Computed values

1. CaNiGe2 (Cmcm): PBEsol+DMFT electronic heat capacity coefficient γ 4.064 mJ/(mol K²)